Calculated properties

Within DFT (r2SCAN), scandium disilicide (#12) is found to have a number of electrons in occupied 3d states per Sc atom of 2.1, a scandium 3d band centre (filled states only, Fermi level at zero) of -2.26 eV, a number of electrons in occupied 3p states per Si atom of 3.0 and a silicon 3p band centre (filled states only, Fermi level at zero) of -4.42 eV.
LaCuAl (Pnma) was studied in DFT (r2SCAN), where its number of electrons in occupied 3p states per Al atom equals 2.2 and its aluminum 3p band centre (filled states only, Fermi level at zero) equals -2.03 eV.
CsK2AlF6 (#14) was studied in DFT (r2SCAN), where its number of electrons in occupied 2p states per F atom equals 5.8 and its centroid of the occupied F 2p PDOS (E_VBM = 0) equals -1.18 eV.
Ba3CeMn2O9 (#164) was studied in r2SCAN+U, where its number of electrons in occupied 3d states per Mn atom equals 4.8, its centroid of the occupied Mn 3d PDOS (E_VBM = 0) equals -3.80 eV, its number of electrons in occupied 2p states per O atom equals 5.0 and its centroid of the occupied O 2p PDOS (E_VBM = 0) equals -1.96 eV.
CsCuNpTe3 (Cmcm) was studied in r2SCAN+rVV10, where its number of electrons in occupied 5p states per Cs atom equals 6.0, its centroid of the occupied Cs 5p PDOS (E_VBM = 0) equals -8.43 eV, its number of electrons in occupied 3d states per Cu atom equals 9.8, its centroid of the occupied Cu 3d PDOS (E_VBM = 0) equals -1.93 eV, its number of electrons in occupied 6d states per Np atom equals 2.4 and its number of electrons in occupied 5f states per Np atom equals 4.0.
Within r2SCAN+U+rVV10, NaLiCo2Cl6 (#15) is found to have a number of electrons in occupied 3d states per Co atom of 7.2, a centroid of the occupied Co 3d PDOS (E_VBM = 0) of -2.98 eV, a number of electrons in occupied 3p states per Cl atom of 5.7 and a centroid of the occupied Cl 3p PDOS (E_VBM = 0) of -1.91 eV.
Sc4AuPSe2 (P2/m) was studied in DFT (r2SCAN), where its number of electrons in occupied 3d states per Sc atom equals 1.9, its scandium 3d band centre (filled states only, Fermi level at zero) equals -2.75 eV, its number of electrons in occupied 5d states per Au atom equals 9.6, its gold 5d band centre (filled states only, Fermi level at zero) equals -5.45 eV, its number of electrons in occupied 3p states per P atom equals 4.1 and its phosphorus 3p band centre (filled states only, Fermi level at zero) equals -3.30 eV.
Within DFT (r2SCAN), tricalcium aluminate (#139) is found to have a number of electrons in occupied 3p states per Al atom of 0.7, a centroid of the occupied Al 3p PDOS (E_VBM = 0) of -4.37 eV, a number of electrons in occupied 2p states per O atom of 5.3 and a centroid of the occupied O 2p PDOS (E_VBM = 0) of -2.87 eV.
Mg3Ni2Ge2 (#57) was studied in DFT (r2SCAN), where its number of electrons in occupied 3d states per Ni atom equals 9.0, its nickel 3d band centre (filled states only, Fermi level at zero) equals -2.31 eV, its number of electrons in occupied 4s states per Ge atom equals 1.6, its germanium 4s band centre (filled states only, Fermi level at zero) equals -9.39 eV, its number of electrons in occupied 4p states per Ge atom equals 3.9 and its germanium 4p band centre (filled states only, Fermi level at zero) equals -3.61 eV.
Within DFT (r2SCAN), rubidium indium molybdate (#62) is found to have a number of electrons in occupied 4d states per Mo atom of 3.4, a centroid of the occupied Mo 4d PDOS (E_VBM = 0) of -3.33 eV, a number of electrons in occupied 2p states per O atom of 4.8 and a centroid of the occupied O 2p PDOS (E_VBM = 0) of -1.67 eV.
Within r2SCAN+rVV10, LiTl3Th2Te6 (C2/m) is found to have a number of electrons in occupied 5s states per Te atom of 1.7, a centroid of the occupied Te 5s PDOS (E_VBM = 0) of -10.60 eV, a number of electrons in occupied 5p states per Te atom of 4.5 and a centroid of the occupied Te 5p PDOS (E_VBM = 0) of -2.11 eV.
TaNbIr2Ge2 (#6) was studied in DFT (r2SCAN), where its number of electrons in occupied 5d states per Ta atom equals 3.8, its centroid of the occupied Ta 5d PDOS (E_VBM = 0) equals -2.41 eV, its number of electrons in occupied 4d states per Nb atom equals 4.1, its centroid of the occupied Nb 4d PDOS (E_VBM = 0) equals -2.31 eV, its number of electrons in occupied 5d states per Ir atom equals 7.9 and its centroid of the occupied Ir 5d PDOS (E_VBM = 0) equals -3.26 eV.